Calculated properties

PET-OMAD-S (machine-learned potential) predicts that ordered Sc0.25Ga0.375Al0.375N (Pm, no. 6) has a unit-cell volume (16 atoms) of 187.3 Å³ and a volume per atom of 11.71 Å³.
DFT (PBEsol) predicts that Ti5Co4Pt (P4/mmm, no. 123) has a cell volume V (10 atoms) of 131.8 Å³ and a volume per atom of 13.18 Å³.
r2SCAN meta-GGA gives PdCo (R-3m, no. 166) (remark: not the ground state) a cell volume V (hexagonal axes, 6 atoms) of 80.02 Å³.
MACE-MPA-0 (machine-learned potential) gives Nb3In (P4/mmm, no. 123) a volume of the conventional unit cell (4 atoms) of 76.47 Å³.
SevenNet-0 (machine-learned potential) predicts that SrLiAgAlSe4 (C2, no. 5) has a cell volume of 407.8 Å³ and a number of atoms in the cell of 16.
rVV10 gives HfPt2Se3Te3 (P3m1, no. 156) a unit cell volume (9 atoms) of 230.2 Å³ and a volume per atom of 25.58 Å³.
DFT (PBEsol) gives Sr2CaGa3Sn3H3 (R3, no. 146) a conventional cell volume (hexagonal axes) of 745.6 Å³ and a number of formula units Z of 3.
r2SCAN meta-GGA predicts that Th2SeS3 (Pmc21, no. 26) has a cell volume of 279.2 Å³ and a number of formula units Z of 2.